rev-vdW-DF2 predicts that PSe2 (C2) (remark: doubtful: it relaxed to a cell whose proportions differ from the given one's by over 8%) has a conventional cell volume of 601.0 Å³ and a number of atoms in the cell of 24.
r2SCAN predicts that BaTe2O7 (P212121) has a unit cell volume of 627.2 Å³ and a number of atoms in the cell of 40.
r2SCAN gives Cs2InCrI3Cl3 (Fmm2) a volume of the unit cell (40 atoms) of 1482 Å³ and a volume per atom of 37.05 Å³.
SG4 predicts that SrThI6 (R-3) has a unit cell volume (hexagonal axes, 24 atoms) of 1106 Å³ and a volume per atom of 46.09 Å³.
MACE-MPA-0 (machine-learned potential) gives KLiNb2S6 (R3) a unit cell volume (hexagonal axes) of 772.5 Å³, a number of formula units Z of 3 and a volume per atom of 25.75 Å³.
HSE06 gives ordered AgInS0.5Te1.5 (C2) a volume of the unit cell of 505.4 Å³ and a number of atoms in the cell of 16.
PET-OMAD-S (machine-learned potential) predicts that Zr2AgZn6 (P6/mmm) has a unit cell volume of 143.7 Å³, a number of formula units Z of 1 and a volume per atom of 15.97 Å³.
r2SCAN+D3(BJ)+SOC gives Ti3Mo3Al2 (Pmm2) a volume of the conventional unit cell of 123.2 Å³ and a number of atoms in the cell of 8.
GFN1-xTB (tight binding) gives Al5P4As (I-4m2) a cell volume V of 429.5 Å³, a number of formula units Z of 2 and a volume per atom of 21.47 Å³.
r2SCAN+U gives Sr2CoFeO6 (Cmmm) a unit-cell volume (20 atoms) of 227.8 Å³ and a volume per atom of 11.39 Å³.
PBEsol predicts that Ta2CoB2 (P4/mbm) has a unit cell volume of 109.3 Å³, a number of formula units Z of 2 and a volume per atom of 10.93 Å³.
r2SCAN+rVV10 gives K6MgBr8 (Fm-3m) a unit cell volume of 2151 Å³, a number of formula units Z of 4 and a volume per atom of 35.85 Å³.
PET-OMAD-S (machine-learned potential) gives Zr2NTe (Pmm2) a cell volume V of 71.66 Å³, a number of formula units Z of 1 and a volume per atom of 17.91 Å³.
r2SCAN predicts that NaReO4 (sodium rhenate(VII)) (I41/amd) has a unit-cell volume of 368.9 Å³ and a number of formula units Z of 4.
r2SCAN predicts that Ti2P (Pnma) has a unit-cell volume (12 atoms) of 176.7 Å³.
PBEsol predicts that A15 Mo3Ge (Pm-3n) has a unit cell volume of 118.2 Å³ and a number of atoms in the cell of 8.
r2SCAN gives LaRh2As2 (P4/nmm) a unit cell volume of 186.4 Å³ and a number of atoms in the cell of 10.
HSE06 gives TaCoNi (Imma) a cell volume V (Z = 4) of 149.4 Å³ and a volume per atom of 12.45 Å³.
r2SCAN+U gives LiAgFeF6 (C2) a unit-cell volume of 233.1 Å³ and a number of formula units Z of 2.
r2SCAN predicts that Tl2TcCl2F4 (C2/m) has a unit cell volume of 371.2 Å³ and a number of formula units Z of 2.
HSE06 gives GdSc5TeO12 (P1) a unit cell volume (19 atoms) of 224.6 Å³.
Stillinger-Weber (force field) predicts that CdZn3SSe3 (P3m1) has a unit cell volume of 185.6 Å³ and a number of formula units Z of 1.
optB86b-vdW gives LiMgPdHg (F-43m) a cell volume V (16 atoms) of 270.7 Å³.
PBEsol gives Ti3MoAl2 (Cmmm) a unit cell volume of 375.4 Å³ and a number of formula units Z of 4.